Crystal & Symmetry & Case & Method & Remark & Cleavage energy E_cl [J m-2] \\
\hline
TaSnSe2S2 & Pm & 2D form, 2-layer slab & PBE+D3(BJ) & - & 0.42 \\
Sb4SSe3Te2 & Cm & 2D form, layer count 1 & SevenNet-0+D3(BJ) (machine-learned potential) & - & 0.40 \\
GeO & P4/nmm & 2D form, layer count 1 & rev-vdW-DF2 & - & 0.48 \\
BiSbS3 & Pnma & 2D form, 2-layer slab & PBE+D3(BJ) & - & 0.63 \\
rhombohedral ZnIn2S4 & R3m & sheet, 1 layer & DFT-LDA & - & 0.59 \\
Mn2SbPSe6 & R3 & 2D form, 2-layer slab & rVV10 & - & 0.43 \\
VMn3O8 & R-3m & 2D form, layer count 1 & PBE+D3(BJ) & - & 0.28 \\
tetradymite-type Sb2SeTe2 & - & 2D form, layer count 1 & MACE-MPA-0+D3(BJ) (machine-learned potential) & - & 0.45 \\
InTe & R3m & sheet, 1 layer & SevenNet-0+D3(BJ) (machine-learned potential) & - & 0.33 \\
GeCrTe3 & R-3 & 2D form, 2-layer slab & DFT-LDA & - & 0.21 \\
Sn2NBr & Pmn21 & 2D form, 2-layer slab & PET-MAD-S 1.6+D3(BJ) (machine-learned potential) & - & 0.34 \\
ZrSeTe & P3m1 & sheet, 3 layers & PBE+D3(BJ) & - & 0.51 \\
Bi2O2BrCl & Imma & 2D form, 2-layer slab & PBE+D3(BJ) & - & 0.36 \\
InGaTe2 & Pm & sheet, 2 layers & PET-OMAD-S+D3(BJ) (machine-learned potential) & - & 0.51 \\
rhombohedral graphite (C) & R-3m & sheet, 3 layers & rev-vdW-DF2 & - & 0.38 \\
Bi2Te3-type In2Te3 & - & 2D form, layer count 1 & PBE+D3(BJ) & - & 0.54 \\
Sn3S2Se4 & Cm & sheet, 1 layer & PBE+D3(BJ) & - & 0.35 \\
MoVS4 & Pmma & sheet, 3 layers & PBE+D3(BJ) & - & 0.61 \\
WSSe & Cm & 2D form, layer count 1 & PET-OMat-S+D3(BJ) (machine-learned potential) & - & 0.52 \\
SnSSe & P21/m & sheet, 2 layers & r2SCAN+D3(BJ) & - & 0.29 \\
portlandite CaH2O2 & - & 2D form, layer count 1 & PET-OMat-S+D3(BJ) (machine-learned potential) & - & 0.59 \\
Hg2AsI & R3m & 2D form, 2-layer slab & r2SCAN+D4 & - & 0.26 \\
BiBr3 & P-31m & sheet, 1 layer & PBE+D3(BJ) & - & 0.17 \\
VAsBr & P3m1 & 2D form, 2-layer slab & PBE+D3(BJ) & - & 0.69 \\
NbO2 & P63/mmc & sheet, 4 layers & PBE+D3(BJ) & - & 0.50 \\
NbSnS4 & P2/m & 2D form, layer count 1 & r2SCAN+D3(BJ) & - & 0.35 \\
BP & P-6m2 & sheet, 3 layers & rev-vdW-DF2 & - & 0.37 \\
PtS2 & P-3m1 & 2D form, 2-layer slab & DFT (PBE) & doubtful: it includes the strain energy of another functional's geometry & -0.15 \\
orthorhombic SiP2 & Pbam & 2D form, layer count 1 & PET-MAD-S 1.6+D3(BJ) (machine-learned potential) & - & 0.33 \\
CrMnP2S6 & C2 & sheet, 2 layers & rev-vdW-DF2 & - & 0.32 \\
1T-HfS2 & P-3m1 & sheet, 2 layers & PBE+D3(BJ) & - & 0.41 \\
β-GaS & P63/mmc & sheet, 2 layers & DFT-LDA & - & 0.14 \\